Formula	Space group	Functional	Calculated minimum direct band gap with spin-orbit coupling [eV]
triclinic RbSbSe2	P-1	r²SCAN+rVV10	1.77
LiVTeO6	P-31c	r2SCAN	1.91
monoclinic Li2Pb3ThTe6	C2/m	r²SCAN+rVV10	1.12
Bi2GaS4Cl	C2/m	r²SCAN+rVV10	1.59
monoclinic C2H6N8O3Pb	P2_1/c	r²SCAN+rVV10	4.14
tetragonal AgHg2InS4	I-42m	r²SCAN+rVV10	0.20
rhombohedral Ba4MgRe2O12	R3m	r2SCAN	2.51